First-principles data

IrGa₂ [#63] / r²SCAN / resistivity times mean free path along worst axis: 59.8 ×10⁻¹⁶ Ω m²
Nb5Ge3 [I4/mcm] / r²SCAN / resistivity times mean free path along worst axis: 26.3 ×10⁻¹⁶ Ω m²